We ran PBEsol on MnCN2 (P-6m2, No. 187) and found that its unit cell volume (8 atoms) is 87.69 Å³ and its volume per atom is 10.96 Å³.